Calculated properties

Q: What does r²SCAN+rVV10 give for Ca2Ag2CuNi7 (space group Pm)?
A: The formation energy is -0.01 eV/atom.

Task: estimate the HSE06 result for Rh5Cu2 (space group Immm) (remark: doubtful: it includes the strain energy of another functional's geometry).
Answer: formation energy 0.06 eV/atom

Task: estimate the HSE06 result for ZnBeO2 (space group Pna21).
Answer: formation energy -2.17 eV/atom

Task: estimate the r²SCAN result for MgNb2Ir2 (space group P4/mbm).
Answer: formation energy -0.46 eV/atom